Calculated properties

Q: What does r2SCAN meta-GGA give for potassium metaplumbate (Cmc2₁) (remark: signs depend on the cell's orientation)?
A: The SHG tensor component d32 is -6.60 pm/V, the SHG tensor component d33 is 2.70 pm/V and the SHG tensor component d31 is 2.36 pm/V.

Task: estimate the Hartree-Fock result for Cs2NaMoF6 (Fm-3m).
Answer: lowest optical phonon frequency at Γ (imaginary shown as negative) 73.91 cm⁻¹

Q: What does BEEF-vdW give for V₃IrN (Pm3̄m)?
A: The atomic volume is 12 Å³/atom.

Q: What does r2SCAN+U give for Eu₂PuMoO₆ (C2/m)?
A: The unsigned on-site spin magnetic moment (Eu, w/ SOC) is 6.41 μB, the unsigned on-site spin magnetic moment (Pu, w/ SOC) is 3.43 μB, the unsigned on-site spin magnetic moment (Mo, w/ SOC) is 1.63 μB and the total ms (with SOC) is 19.80 μB per formula unit.

Q: What does r2SCAN meta-GGA give for Hf5Fe4Pt (P4/mmm)?
A: The bulk modulus B0 is 160 GPa.

Task: estimate the r2SCAN+rVV10 result for Ia-3d Y3Al5O12(110) on F-43m InP(110).
Answer: shortest distance across the interface 2.15 Å

Q: What does r2SCAN+rVV10 give for CsCuI₂Cl₆ (P1̄)?
A: The atomic volume is 31 Å³/atom.

Task: estimate the r2SCAN+rVV10 with HSE06 band edges result for MgF₂(110) grown on YBO₃(100).
Answer: band offset VBM(MgF₂) − VBM(YBO₃) -2.45 eV and band offset CBM(MgF₂) − CBM(YBO₃) 0.0596 eV

Q: What does r2SCAN+U give for RbNa₂PuI₆ (R3)?
A: The EFG tensor eigenvalue Vzz for Rb is 1.18 ×10²¹ V/m², the (Vxx − Vyy)/Vzz at the Rb site is 0.13, the abs(CQ) for Rb is 3.80 MHz and the highest NQR transition frequency for Rb is 1.91 MHz.

Q: What does r2SCAN meta-GGA give for Ba2Ga3Al5 (Ibam)?
A: The elastic modulus c11 is 111 GPa, the elastic modulus c12 is 34.2 GPa, the elastic modulus c13 is 31.5 GPa, the elastic modulus c22 is 109 GPa, the elastic modulus c23 is 25.8 GPa and the elastic modulus c33 is 108 GPa.

Q: What does r2SCAN+rVV10 give for Fm-3m Al(100) on P42/mnm GeO2(100), fit 2?
A: The shortest distance across the interface is 1.78 Å and the interface dipole barrier is -1.46 eV.

Task: estimate the r2SCAN+U result for A-site-ordered perovskite LaCu₃Cr₄O₁₂.
Answer: formation energy relative to the convex hull 0.0 meV atom⁻¹ and theoretical density 6.18 g/cm^3